Calculated properties

We ran SevenNet-0 (machine-learned potential) on BaSrZn₃O₅ (Amm2, no. 38) and found that its unit cell volume (Z = 2) is 303.7 Å³.
When Co2Si-type Sr₂Ge is calculated with optB86b-vdW, the unit cell volume is 393.7 Å³ and the number of atoms in the cell is 12.
We ran r2SCAN+U on Ag₃Cu₈AuO₆ (C2/m, no. 12) and found that its cell volume V (36 atoms) is 521.6 Å³.
When C₁₃H₁₁ClN₂O₇ (P1̄, no. 2) is calculated with r2SCAN+rVV10, the conventional cell volume is 689.5 Å³ and the number of formula units Z is 2.
When BaNi2Si (Pmmn) is calculated with SOGGA, the volume of the unit cell is 151.9 Å³, the number of atoms in the cell is 8 and the volume per atom is 18.99 Å³.
We ran PET-MAD-S 1.6 (machine-learned potential) on La₃Pt₄Ga₄ (Immm, no. 71) and found that its unit cell volume (22 atoms) is 469.9 Å³ and its volume per atom is 21.36 Å³.
When Li₂IBr (Pna2₁, no. 33) is calculated with r2SCAN+rVV10, the volume of the conventional unit cell (16 atoms) is 449.9 Å³.
We ran DFT (PBEsol) on Cu₂ZnO₄ (I4₁/amd, no. 141) and found that its volume of the unit cell is 305.6 Å³ and its number of atoms in the cell is 28.
We ran WC on CdHg₃Se₂STe (Cm, no. 8) and found that its unit cell volume is 468.5 Å³ and its number of atoms in the cell is 16.
We ran r2SCAN meta-GGA on K₂Pb₂O₃ (I2₁3, no. 199) and found that its unit-cell volume is 602.6 Å³ and its number of atoms in the cell is 28.
We ran r2SCAN+rVV10 on Mg₃B₂O₂ (R3̄m, no. 166) and found that its cell volume (hexagonal axes, Z = 3) is 197.2 Å³.
When PdAuGa₂ (C2/m, no. 12) is calculated with r2SCAN meta-GGA, the unit-cell volume (Z = 2) is 140.2 Å³.
When CaIrSi₃ (I4mm, no. 107) is calculated with r2SCAN meta-GGA, the conventional cell volume (Z = 2) is 173.0 Å³.
We ran r2SCAN meta-GGA on Mg₂TiO₃ (P1̄, no. 2) and found that its volume of the conventional unit cell is 353.5 Å³ and its number of atoms in the cell is 36.
When Ti₂CAs (R3m, no. 160) is calculated with PET-MAD-S 1.6 (machine-learned potential), the volume of the conventional unit cell (hexagonal axes, 12 atoms) is 158.5 Å³.
We ran r2SCAN meta-GGA on TiTaNi (Fmmm, no. 69) and found that its volume of the unit cell (24 atoms) is 360.7 Å³.
We ran PET-OMat-S (machine-learned potential) on BVSi₂ (R3m, no. 160) and found that its unit cell volume (hexagonal axes, Z = 3) is 149.6 Å³.
When TiV₂Ir (P4₂/mmc, no. 131) is calculated with DFT-LDA, the volume of the unit cell (8 atoms) is 108.1 Å³.
We ran r2SCAN meta-GGA on LaCoNi₄ (P6̄m2, no. 187) and found that its unit cell volume is 84.36 Å³, its number of atoms in the cell is 6 and its volume per atom is 14.06 Å³.
We ran DFT (PBEsol) on In₅AlP₄Sb₂ (Cm, no. 8) and found that its volume of the conventional unit cell is 657.8 Å³ and its number of formula units Z is 2.
We ran r2SCAN+rVV10 on KGaGe₂Se₆ (P1, no. 1) and found that its cell volume is 271.8 Å³ and its number of formula units Z is 1.
When ScPtP (Pnma, no. 62) is calculated with r2SCAN meta-GGA, the unit-cell volume is 189.5 Å³ and the number of formula units Z is 4.
When AuHg₂GaS₄ (I4̄2m, no. 121) is calculated with DFT-LDA, the unit cell volume (16 atoms) is 362.4 Å³.
We ran DFT (PBEsol) on ZrPdZnIn (Imm2, no. 44) and found that its cell volume V is 139.0 Å³ and its number of formula units Z is 2.